DFT results

1. Cu2SnGeO6 (space group Pmm2, no. 25): rVV10 (remark: not the ground state) average volume per atom 13 A^3/atom
2. Y2Pt3AlSi4 (space group P-4m2, no. 115), point defect Lu_Y, 1 in 8: HSE12s density of states within about 0.4 eV of the Fermi energy 0.222 states/eV per atom
3. L10 PtZn (space group P4/mmm, no. 123): DFT-r2SCAN Tc (μ* = 0.10) 0.00 K, Tc (μ* = 0.16) 0.00 K
4. RbCuHfS3 (space group Cmcm, no. 63): r2SCAN+rVV10 average volume per atom 22 A^3/atom